Simulation summary

formula	space group	case	theory	result
Mo2WPt6Cu3	Cmmm	+1% (001) biaxial strain	r2SCAN+SOC	electronic DOS in a window of about ±0.4 eV centered on the Fermi energy 0.523 states/eV per atom
Al2O3	Pbcn	Si on Al's site, in the growth that favours it most	r2SCAN with HSE06 band edges	defect formation energy ΔH_D,q (q = +1, E_F = E_V) -2.52 eV; defect formation energy ΔH_D,q (q = -1, E_F = E_V) 10.75 eV
MnAl2I4Br4	C2/m	-	r2SCAN+U+rVV10	theoretical direct gap E_g^dir 3.45 eV; theoretical band gap with SOC 3.25 eV
Cs2SnAs2O6	P-3m1	300 K	r2SCAN	v_median of heat carriers along the axis of smallest κ 1.1 km/s; median τ_ph (heat carriers, lowest-κ direction) 6.5 ps
SrCa2Cd3O6	C2/m	-	WC	theoretical band gap 1.4 eV
CaAl2Si3O10·2H2O	Cc	-	r2SCAN	3p orbital population per Al atom (occupied states) 0.7; occupied Al 3p band center relative to the valence band maximum -3.36 eV; 1s orbital population per H atom (occupied states) 0.3; occupied H 1s band center relative to the valence band maximum -6.28 eV; 3p orbital population per Si atom (occupied states) 0.9; occupied Si 3p band center relative to the valence band maximum -4.03 eV
Y2NiSi3	Fmmm	-	r2SCAN	shear modulus G 80.3 GPa; Young modulus 194 GPa; Poisson's ratio (μ) 0.21; crystallographic density D_x 4.81 g/cc; bulk modulus B 108 GPa; universal anisotropy index (5G_V/G_R + K_V/K_R − 6) 0.18
ZnMn4O8	R-3m	-	r2SCAN+U	m_h* (ab plane) 0.99 mₑ
I4/mmm In(001) on I-4 Ni3P(110), fit 2	-	-	r2SCAN+rVV10	work of separation (WoS) 1.91 J m⁻²; shortest distance across the interface 2.50 Å; work function of In minus that of Ni3P -0.800 eV
MnFeIr4Co2	Pmmm	1 + 1 superlattice	PBEsol	volume per atom 12 Å3/atom
Tl2SnMg2Te4	C2/m	-	PBEsol	frequency of the lowest Γ-point optical mode (negative values denote imaginary frequencies) 29.09 cm-1
rhombohedral Bi2Te3	R-3m	hole transport	HSE06 + spin-orbit coupling	Seebeck coefficient at room temperature and a carrier concentration of 1e+18 cm⁻³ 135 μV/K; Seebeck coefficient at room temperature and a carrier concentration of 1e+19 cm⁻³ 239 μV/K; Seebeck coefficient at room temperature and a carrier concentration of 1e+20 cm⁻³ 105 μV/K; Seebeck coefficient at room temperature and a carrier concentration of 1e+21 cm⁻³ 33 μV/K